r²SCAN predicts that cubic AlN [Fm-3m] has a unit-cell volume of 65.84 Å³ and a number of atoms in the cell of 8.
r2SCAN+rVV10 gives As3Se4 [C2/m] a unit-cell volume of 324.0 Å³ and a number of atoms in the cell of 14.
r²SCAN predicts that rhombohedral YMoW3Cu3O12 [R-3] has a unit-cell volume (hexagonal axes) of 656.7 Å³, a number of formula units Z of 3 and a volume per atom of 10.95 Å³.
r²SCAN predicts that InGaB2Sb4 [Amm2] has a unit-cell volume of 393.3 Å³ and a number of formula units Z of 2.